Compound, Space group, Case, Theory, Remark, Result
CaSO4, P6422, -, r²SCAN, signs depend on the cell's orientation, Pockels tensor component r41 (electronic part) 0.00 pm/V
tetragonal MgGa2O4, No. 91, conduction-band electrons, r2SCAN + spin-orbit coupling, -, thermoelectric power at 600 K and a carrier density of 1e+18 cm⁻³ -430 μV K⁻¹; thermoelectric power at 600 K and a carrier density of 1e+19 cm⁻³ -237 μV K⁻¹; thermoelectric power at 600 K and a carrier density of 1e+20 cm⁻³ -84 μV K⁻¹
cubic Ba2NpVO6, No. 225, -, r²SCAN, -, V–O nearest-neighbor distance 1.99 Å; Np–O nearest-neighbor distance 2.18 Å; Ba–O nearest-neighbor distance 2.95 Å
triclinic C22H16Ag4N14O12, No. 2, -, r2SCAN+rVV10, -, average atomic basin volume of silver from Bader analysis 20.6 Å³; average atomic basin volume of carbon from Bader analysis 6.5 Å³; average atomic basin volume of oxygen from Bader analysis 16.3 Å³; average atomic basin volume of nitrogen from Bader analysis 13.0 Å³; average atomic basin volume of hydrogen from Bader analysis 3.8 Å³
monoclinic Y6C5(0 0 1) slab, No. 12, -, r2SCAN+rVV10, -, E_vac − EF 3.57 eV
monoclinic Sr2CuAu6Al, No. 12, -, r²SCAN, -, average atomic basin volume of strontium from Bader analysis 19.8 Å³; average atomic basin volume of copper from Bader analysis 14.4 Å³; average atomic basin volume of gold from Bader analysis 27.7 Å³; average atomic basin volume of aluminum from Bader analysis 7.2 Å³
LaMn2PN, Cmcm, -, r2SCAN with spin-orbit coupling in second variation, -, orbital magnetic moment of the most magnetic atom (r2SCAN) 0.007 μ_B
tetragonal Y4ZnS3, No. 139, -, r²SCAN, -, resistivity–mean free path product along the worst axis 42.7 ×10⁻¹⁶ Ω m²
rhombohedral SrThBr6, No. 148, "+2% equibiaxial strain in (0001), other strain components zero", r²SCAN, -, lowest zone-center optical phonon frequency (negative if imaginary) 37.17 1/cm; average high-frequency dielectric constant 3.058; n∞ (orientational average) 1.749; ne − no 0.011
orthorhombic RhAu5Zn6, No. 71, -, r²SCAN, -, resistivity–mean free path product along the worst axis 12.3 ×10⁻¹⁶ Ω m²
tetragonal Pr2Zr2O5S2, No. 139, -, MACE-MPA-0 (machine-learned potential), -, V/N 18.2 A^3/atom
tetragonal Hf2Ni2AlAs, No. 122, +1% strain applied along the [001] axis, HSE, -, calculated minimum vertical band gap 0.733 eV; strain energy 1.041 meV per atom; tension-positive uniaxial stress 1.986 GPa
triclinic AgMoPO4F2, No. 2, -, r2SCAN+rVV10, -, formation energy per atom -1.97 eV atom⁻¹
monoclinic NaPr2OsO6(0 1 0) slab, No. 14, terminated by O over O, r²SCAN, -, perpendicular relaxation of the outermost oxygen atoms away from the slab's central plane -0.19 Å
SbB3O6, P213, temperature: 300, Boltzmann equation in r2SCAN, -, r2SCAN Boltzmann-equation mean phonon linewidth relative to frequency at 300 K 33.34 %
tetragonal Ta5NbC4, No. 83, P = 6 GPa, r²SCAN, -, lattice parameter a 6.146 Å; lattice constant c 3.125 Å; crystallographic density Dx 14.71 g/cc; average nearest-neighbor distance ⟨dNN⟩ 2.308 Å; d_min(C–first shell) 2.299 Å; largest C–ligand distance in the first coordination shell 2.601 Å
orthorhombic NiCu2, No. 65, fixed NiAu2 cell, PBEsol+SOC, -, density of states within about 0.2 eV of the Fermi energy 1.187 states/eV per atom
monoclinic Ca2Al2Ge3, No. 12, -, r²SCAN, -, reflectivity (450 nm) 47 %; reflectivity (550 nm) 42 %; reflectivity (633 nm) 40 %; reflectivity (650 nm) 40 %
rhombohedral CdZnTeSe, No. 160, -, HSE, -, calculated minimum direct energy gap 0.81 eV; calculated fundamental gap including spin–orbit effects 0.50 eV; calculated smallest same-k valence-to-conduction gap with SOC 0.50 eV
GdNi2Sn, P63/mmc, -, r²SCAN, -, max. atomic moment 7.08 μ_B; magnetic polarization J 1.18 T; abs(P(EF)) 10 %; energy by which FM order is favored over the best competing order 5 meV per magnetic atom
bixbyite In2O3, -, F_i-Mo_In, PBE0, Mo_In–F_i(+2) is lower with its parts further apart; F_i can rearrange into a lower defect, "E_bind (Mo_In³⁺ + F_i¹⁻ ⇌ (Mo_In-F_i)²⁺, energy cost of separating the pair) 1.18 eV"
Hg3BeS4, I-42m, (001) surface, r2SCAN+rVV10, -, surface ionization potential 5.81 eV
Er(OH)3, P63/m, "(10-11) surface, ending in half a plane of H over O, half a plane of H and O, from the bulk band edges", HSE, 4f levels left out, surface electron affinity (EA) 0.52 eV
film of hexagonal Ti5Si3(0001) on hexagonal MoTe2(0001), -, -, r2SCAN+rVV10, -, shortest distance across the interface 2.68 Å; interface dipole potential step ΔV -1.77 eV
Zr5Zn2Bi, I4/mcm, -, r²SCAN, -, Zr 4d projected DOS at the Fermi level (states/eV per Zr atom) 0.86; Zn 3d projected DOS at the Fermi level (states/eV per Zn atom) 0.017; Bi 6s projected DOS at the Fermi level (states/eV per Bi atom) 0.012; Bi 6p projected DOS at the Fermi level (states/eV per Bi atom) 0.070
monoclinic Cu2ZnSnTe3Se, No. 8, -, "HSE06 with spin-orbit coupling where it matters, at 300 K", -, HSE06 density-of-states hole mass mdh 0.37 m_0
tetragonal K3CdH5, No. 140, -, r²SCAN, -, electronic band gap at the r2SCAN level without SOC 3.95 eV
monoclinic Ru2SeS3, No. 4, -, r2SCAN + spin-orbit coupling, "The undoped crystal's own electrons and holes change the coefficient by 10 μV/K or more up to 10¹⁸ per cm³ at 600 K and up to 10²⁰ at 900 K, and the second set's often at heavier doping and lower temperature too. Those values, of which some even have their sign reversed, hang on the gap, and on giving electrons and holes the same relaxation time. r2SCAN usually makes a gap too narrow. HSE06 gives these bands a gap of 1.45 eV", "undoped electrical conductivity over relaxation time along the best-conducting direction at 600 K 0.015 ×10¹⁸ per Ω m s; undoped electrical conductivity over relaxation time along the best-conducting direction at 900 K 0.27 ×10¹⁸ per Ω m s; relaxation-time-normalized conductivity at 600 K (undoped, second-highest principal value) 0.015 ×10¹⁸ per Ω m s; relaxation-time-normalized conductivity at 900 K (undoped, second-highest principal value) 0.27 ×10¹⁸ per Ω m s; smallest principal value of intrinsic σ/τ at 600 K 0.015 ×10¹⁸ per Ω m s; smallest principal value of intrinsic σ/τ at 900 K 0.26 ×10¹⁸ per Ω m s"
RhIrB, P21/m, -, r²SCAN, -, absorptive part ε2 of the interband dielectric function averaged from 800 to 2500 nm 41
tetragonal CsRbGeCl4, No. 107, -, LDA, without LO-TO splitting, highest phonon wavenumber at q = 0 (without LO–TO splitting) 215 1/cm
MnFeB, P-1, -, r²SCAN, -, Mn 3d projected DOS at the Fermi level (states/eV per Mn atom) 0.48; Fe 3d projected DOS at the Fermi level (states/eV per Fe atom) 0.49; B 2p projected DOS at the Fermi level (states/eV per B atom) 0.12
HgMg3Se3Te, P3m1, -, SOGGA, -, lowest zone-center optical phonon frequency (negative if imaginary) 21.68 1/cm